Computed values

When H<sub>3</sub>LuO<sub>3</sub> in Pm, #6 is calculated with r²SCAN+D4, the conventional cell volume is 68.25 Å³ and the number of formula units Z is 1.